Simulation summary

r²SCAN+U predicts that rhombohedral MnTi2P3O12 (R-3c) (remark: has imaginary modes; may be too low, without LO-TO splitting) has a phonon cut-off frequency ν_max of 1071 cm-1.

r²SCAN+rVV10 gives amorphous In32Sn28Zn20Zr20 oxide (remark: a learned potential made the glass) a specific mass of 6.31 g/cm³.

PBEsol predicts that cubic WO3 (Pm-3m) (+2.4% biaxial strain in the (111) plane) has a strain-induced change in total energy of 14.23 meV/atom and a direction-averaged in-plane stress σip (positive for tension) of 7.045 GPa.

HSE06 predicts that orthorhombic C4H4N2O10V4Zn (Cmcm) has a calculated VBM–CBM gap of 1.61 eV.

r2SCAN predicts that tetragonal AlGaPd4Sc2 (P4/mmm) has a NN Pd–Al separation of 2.73 Å, a NN Sc–Pd separation of 2.73 Å and a NN Pd–Ga separation of 2.76 Å.

r²SCAN+rVV10 with HSE06 band edges predicts that rock salt-type MgO(001) covered by Cu(001) has an n-type barrier height of 3.59 eV.

HSE06 gives HfZrO4 (P-1) a calculated VBM–CBM gap of 5.37 eV.

r2SCAN gives the (010) surface of Bi3NbO7 (P-1) (ending in Bi over Bi and O) a surface formation energy of 0.60 J/m².

HSE06 gives Tl3La(BO3)4 (R32) a calculated VBM–CBM gap of 3.14 eV.

r2SCAN predicts that tetragonal SnCoSc (P4/nmm) (remark: With all its spins parallel, the crystal lies 24 meV per spin above this order in r2SCAN, which is far less than in the model. So its spins don't follow the model, and none of these values can be relied on) has an average on-site plus induced spin moment μs per Co of 1.2 μB.

r²SCAN+rVV10 predicts that orthorhombic K5OBr2Cl (Immm) has a formation enthalpy of -1.75 eV/atom.

r2SCAN predicts that the (111) surface of cubic VBaO3 (terminated by BaO3 over V) has a work function Φ of 2.92 eV.

r2SCAN gives the O 1s XPS peak of orthorhombic VGdO3 (Pnma) (reference: IrO2, in space group 136) an initial-state BE shift of -0.89 eV.

r2SCAN gives tetragonal AgMgLaCa (P4mm) a NN Ca–Ag separation of 3.23 Å, a NN La–Ag separation of 3.29 Å and a NN Ca–Mg separation of 3.42 Å.

r2SCAN predicts that tetragonal CuGdOSe (P4/nmm) has a Vzz(Gd) of 13.6 ×10²¹ V/m², an EFG asymmetry parameter η at the Gd site of 0.00, an absolute value of the nuclear quadrupole coupling constant of gadolinium of 417 MHz, a highest Gd NQR frequency of 209 MHz, a Vzz(Cu) of -0.44 ×10²¹ V/m² and an EFG asymmetry parameter η at the Cu site of 0.00.

r2SCAN predicts that cubic SnPtSi (F-43m) has a bulk modulus B0 of 128 GPa.

r²SCAN+rVV10 predicts that orthorhombic La2SiP (Cmcm) has a 5d-projected electron count per La site in the occupied bands of 2.1, a 4f-projected electron count per La site in the occupied bands of 0.1, a centre of gravity of the occupied La 4f states with respect to the Fermi energy of -1.97 eV, a 3p-projected electron count per Si site in the occupied bands of 2.8, a centre of gravity of the occupied Si 3p states with respect to the Fermi energy of -2.58 eV and a 3p-projected electron count per P site in the occupied bands of 3.8.

r2SCAN predicts that orthorhombic RuZrSi (Pnma) has a shear modulus of 90.7 GPa, an E-modulus of 235 GPa, a Poisson's coefficient ν of 0.30, a volumetric mass density of 7.57 g/cm³, a bulk modulus under hydrostatic loading of 192 GPa and a universal elastic anisotropy (AU) of 0.65.

r²SCAN with HSE06 band edges predicts that N_O in monoclinic SiO2 (Cc) (site 4a at 0.44 0.44 0.02) has a ZPL position for hole capture by a center of charge -1 of 3.79 eV, a lattice reorganization energy λ (h⁺ capture, initial q = -1) of 1.30 eV, a mean energy of the phonons coupled to hole capture by a centre of charge -1 of 100 meV, a HR factor S, lower limit (h⁺ capture, charge state -1) of 13.0, a classical nonradiative hole-trapping barrier (defect charge -1 before capture) of 1.19 eV and a peak photon energy emitted if hole capture by the -1 charge state is radiative of 2.49 eV.

r²SCAN+rVV10 predicts that BaAg2Sb2 (P4/nmm) has an unscreened free-carrier plasma energy ħω_p of 4.20 eV, a lowest principal unscreened plasma frequency of 2.05 eV, a lowest plasmon frequency of 1.69 eV, an optical transparency window width ΔE above the plasmon of 0.00 eV, an opaque-surface solar absorptance α_sol of 51 % and a visible light transmittance of a 10 nm film of 33 %.

r2SCAN gives orthorhombic CdAg2GeO4 (Pmn21) a formation enthalpy of -1.04 eV/atom.

r2SCAN predicts that cubic In5CdO8 (F-43m) has a bulk modulus B0 of 146 GPa.

r²SCAN+rVV10 predicts that tetragonal WAg2S4 (P-42m) has a NN W–S separation of 2.24 Å and a NN Ag–S separation of 2.51 Å.

r²SCAN+D3(BJ)-ATM gives rhombohedral Zn2PdLa (R3m) a cell volume per atom of 20.9 Å^3/atom.